thortveitite (scandium disilicate) (C2/m, No. 12), gap: HSE06, wavelength: 589, thickness: 500 | r²SCAN with independent particles and HSE06's gap | polarization anisotropy of the absorption onset 0.27 eV | α at λ = 589 nm 0.00 per μm | photovoltaic efficiency limit for an absorber thickness of 500 nm 0.0 % | IPA optical dielectric constant 3.09 | Abbe no. 56.0
cubic rubidium auride (Fm-3m, No. 225) | r²SCAN with independent particles and HSE06's gap | polarization anisotropy of the absorption onset 0.00 eV | IPA optical dielectric constant 4.47 | photovoltaic efficiency limit for an absorber thickness of 500 nm 9.8 % | α at λ = 589 nm 0.00 per μm
monoclinic sodium trititanate (P21/m, No. 11), gap: own, wavelength: 546, thickness: 500 | r²SCAN with independent particles and r²SCANh's gap | polarization anisotropy of the absorption onset 0.30 eV | α at λ = 546 nm 0.00 per μm | photovoltaic efficiency limit for an absorber thickness of 500 nm 0.0 % | IPA optical dielectric constant 4.17 | Abbe no. 23.1